Computed values

compound; space group; method; cell volume V [Å³]; number of atoms in the cell
CdIn2SnAsP3; Cm; r2SCAN meta-GGA; 420.7; 16
Zn2TaN3; Cmc21; rev-vdW-DF2; 306.4; 24